{"compound": "Pb2MgZnSe4", "space_group": "Pmmm", "method": "DFT (r2SCAN)", "a [Å]": 4.148, "unit-cell parameter b [Å]": 5.843, "c-axis lattice parameter [Å]": 8.296, "theoretical density [g/cc]": 6.772, "⟨dNN⟩ [Å]": 2.917}
{"compound": "Br3ClH2Sc2", "space_group": "P3m1, no. 156", "system": "point defect S_Br (site 3 of 3), 1 out of 12", "method": "r²SCAN+D3(BJ)", "a [Å]": 3.559, "c-axis lattice parameter [Å]": 13.43, "mean distance between the dopant and its 6 nearest neighbours [Å]": 2.553, "per-atom volume change ΔV/V0 [%]": -1.034}
{"compound": "InAl2P3", "space_group": "P3m1", "system": "-0.5% biaxial strain in the (0001) plane", "method": "DFT (r2SCAN)", "a [Å]": 3.947, "c-axis lattice parameter [Å]": 9.767, "theoretical density [g/cc]": 3.297, "⟨dNN⟩ [Å]": 2.388, "d_min(Al–first shell) [Å]": 2.350, "d_max from Al to its first coordination shell [Å]": 2.400}
{"compound": "CdHgTe4Zn2", "space_group": "Cm, no. 8", "system": "+2% [100] uniaxial strain", "method": "hybrid DFT (HSE06)", "a [Å]": 15.17, "unit-cell parameter b [Å]": 4.471, "c-axis lattice parameter [Å]": 7.753, "theoretical density [g/cc]": 6.127, "⟨dNN⟩ [Å]": 2.715, "d_min(Cd–first shell) [Å]": 2.821}